Computed values

[r2SCAN+U] InMgO4V (P4_122, No. 91): volume = 12 Å³/atom
[PET-OMAD-S (machine-learned potential)] Ga3InAsSb2P (Pm): volume = 26 Å³/atom